Calculated properties

Within self-consistent phonons (a learned potential corrected by r²SCAN, on DFT's structure as the potential relaxed it when warm), LiMg6Zn2ScO10 (No. 12) (temperature: 300) is found to have a SCPH vibrational entropy S_vib at 300 K (r2SCAN-corrected potential) of 314 J/(mol K), a lowest temperature of dynamical stability from SCPH with an r2SCAN-corrected MLIP of 0.0 K and an anharmonicity score at 300 K for classical nuclei from SCPH with an r²SCAN-corrected ML potential of 0.20.
the calcium zinc arsenide CaZn2As2 (No. 164) (temperature: 300) was studied in self-consistent phonons (a learned potential corrected by r²SCAN, on DFT's structure as the potential relaxed it when warm), where its SCPH vibrational entropy S_vib at 300 K (r2SCAN-corrected potential) equals 178.0 J/(mol K) and its lowest temperature of dynamical stability from SCPH with an r2SCAN-corrected MLIP equals 0.0 K.
Within self-consistent phonons (a learned potential corrected by r²SCAN, on DFT's structure as the potential relaxed it when warm), the Sc-Cu-Sn compound ScCuSn (No. 186) (temperature: 300) is found to have a SCPH vibrational entropy S_vib at 300 K (r2SCAN-corrected potential) of 101.4 J/(mol K), a lowest temperature of dynamical stability from SCPH with an r2SCAN-corrected MLIP of 0.0 K and an anharmonicity score at 300 K for classical nuclei from SCPH with an r²SCAN-corrected ML potential of 0.19.
Within self-consistent phonons (a learned potential corrected by r²SCAN, on DFT's structure as the potential relaxed it when warm), the Ho-Tl compound Ho5Tl3 (No. 193) (temperature: 300) is found to have a SCPH vibrational entropy S_vib at 300 K (r2SCAN-corrected potential) of 412.0 J/(mol K) and an anharmonicity score at 300 K for classical nuclei from SCPH with an r²SCAN-corrected ML potential of 0.35.
the sodium lithium praseodymium chloride Na2LiPr3Cl12 (No. 1) (temperature: 300) was studied in self-consistent phonons (a learned potential corrected by r²SCAN+rVV10, on DFT's structure as the potential relaxed it when warm), where its SCPH vibrational entropy S_vib at 300 K (r2SCAN-corrected potential) equals 630 J/(mol K) and its anharmonicity score at 300 K for classical nuclei from SCPH with an r²SCAN-corrected ML potential equals 0.32.
Within self-consistent phonons (a learned potential corrected by r²SCAN+rVV10, on DFT's structure as the potential relaxed it when warm), rock-salt AgCl (Fm-3m) (temperature: 300) is found to have a SCPH vibrational entropy S_vib at 300 K (r2SCAN-corrected potential) of 92.4 J/(mol K) and a lowest temperature of dynamical stability from SCPH with an r2SCAN-corrected MLIP of 0.0 K. In experiments on AgCl (Fm-3m), the standard entropy is 23 cal/(mol K) (298 K, heat capacity integration).
the tin iridium selenide SnIrSe (No. 14) (temperature: 300) was studied in self-consistent phonons (a learned potential corrected by r²SCAN, on DFT's structure as the potential relaxed it when warm), where its SCPH vibrational entropy S_vib at 300 K (r2SCAN-corrected potential) equals 100.8 J/(mol K), its lowest temperature of dynamical stability from SCPH with an r2SCAN-corrected MLIP equals 0.0 K and its anharmonicity score at 300 K for classical nuclei from SCPH with an r²SCAN-corrected ML potential equals 0.16.
Within self-consistent phonons (a learned potential corrected by r²SCAN, on DFT's structure as the potential relaxed it when warm), the yttrium copper scandium telluride YCu2ScTe4 (No. 10) (temperature: 300) is found to have a SCPH vibrational entropy S_vib at 300 K (r2SCAN-corrected potential) of 330.4 J/(mol K), a lowest temperature of dynamical stability from SCPH with an r2SCAN-corrected MLIP of 0.0 K and an anharmonicity score at 300 K for classical nuclei from SCPH with an r²SCAN-corrected ML potential of 0.29.
Na2TeI6 (P-31m) (temperature: 300) was studied in self-consistent phonons (a learned potential corrected by r²SCAN+rVV10, on DFT's structure as the potential relaxed it when warm), where its SCPH vibrational entropy S_vib at 300 K (r2SCAN-corrected potential) equals 451.8 J/(mol K) and its lowest temperature of dynamical stability from SCPH with an r2SCAN-corrected MLIP equals 0.0 K.
KBaVO4 (Pnma) (temperature: 300) was studied in self-consistent phonons (a learned potential corrected by r²SCAN, on DFT's structure as the potential relaxed it when warm), where its SCPH vibrational entropy S_vib at 300 K (r2SCAN-corrected potential) equals 184.8 J/(mol K), its lowest temperature of dynamical stability from SCPH with an r2SCAN-corrected MLIP equals 0.0 K and its anharmonicity score at 300 K for classical nuclei from SCPH with an r²SCAN-corrected ML potential equals 0.23.
CuScTeS (No. 11) (temperature: 300) was studied in self-consistent phonons (a learned potential corrected by r²SCAN, on DFT's structure as the potential relaxed it when warm), where its SCPH vibrational entropy S_vib at 300 K (r2SCAN-corrected potential) equals 136.8 J/(mol K), its lowest temperature of dynamical stability from SCPH with an r2SCAN-corrected MLIP equals 0.0 K and its anharmonicity score at 300 K for classical nuclei from SCPH with an r²SCAN-corrected ML potential equals 0.27.
Within self-consistent phonons (a learned potential corrected by r²SCAN, on DFT's structure as the potential relaxed it when warm), the potassium zinc antimonide KZnSb (No. 194) (temperature: 300) is found to have a SCPH vibrational entropy S_vib at 300 K (r2SCAN-corrected potential) of 129.0 J/(mol K), a lowest temperature of dynamical stability from SCPH with an r2SCAN-corrected MLIP of 0.0 K and an anharmonicity score at 300 K for classical nuclei from SCPH with an r²SCAN-corrected ML potential of 0.23.
Within self-consistent phonons (a learned potential corrected by r²SCAN, on DFT's structure as the potential relaxed it when warm), the Sr-In-Sn compound SrInSn (No. 186) (temperature: 300) is found to have a SCPH vibrational entropy S_vib at 300 K (r2SCAN-corrected potential) of 141.9 J/(mol K), a lowest temperature of dynamical stability from SCPH with an r2SCAN-corrected MLIP of 0.0 K and an anharmonicity score at 300 K for classical nuclei from SCPH with an r²SCAN-corrected ML potential of 0.54.
the barium cadmium phosphide BaCd2P2 (No. 164) (temperature: 300) was studied in self-consistent phonons (a learned potential corrected by r²SCAN, on DFT's structure as the potential relaxed it when warm), where its SCPH vibrational entropy S_vib at 300 K (r2SCAN-corrected potential) equals 190.5 J/(mol K) and its lowest temperature of dynamical stability from SCPH with an r2SCAN-corrected MLIP equals 0.0 K.
Within self-consistent phonons (a learned potential corrected by r²SCAN+rVV10, on DFT's structure as the potential relaxed it when warm), CsAgCl2 (I-4m2) (temperature: 300) is found to have a SCPH vibrational entropy S_vib at 300 K (r2SCAN-corrected potential) of 190.4 J/(mol K) and a lowest temperature of dynamical stability from SCPH with an r2SCAN-corrected MLIP of 0.0 K.